DFT-r2SCAN run on ZnIrF6 (#148) finished: 11 component of the elastic stiffness tensor in Voigt notation = 59.8 GPa, 12 component of the elastic stiffness tensor in Voigt notation = 11.6 GPa, 13 component of the elastic stiffness tensor in Voigt notation = 36.7 GPa, 33 component of the elastic stiffness tensor in Voigt notation = 91.3 GPa, 44 component of the elastic stiffness tensor in Voigt notation = 39.3 GPa, 14 component of the elastic stiffness tensor in Voigt notation = -16.7 GPa